Task: estimate the DFT-r2SCAN result for Sr₂CaSbO₆ (space group No. 12).
Answer: quadrupole coupling size (Ca) 1.09 MHz, highest NQR line (Ca) 0.231 MHz, field gradient Vzz (Sb) -1.09 ×10²¹ V/m², field gradient's asymmetry (Sb) 0.56, quadrupole coupling size (Sb) 14.3 MHz and highest NQR line (Sb) 4.07 MHz

Task: estimate the DFT-r2SCAN result for Co2MoGa (space group P4/mmm).
Answer: quadrupole coupling size (Mo) 2.09 MHz, highest NQR line (Mo) 0.627 MHz, field gradient Vzz (Ga) -1.93 ×10²¹ V/m², field gradient's asymmetry (Ga) 0.00, quadrupole coupling size (Ga) 7.99 MHz and highest NQR line (Ga) 4.00 MHz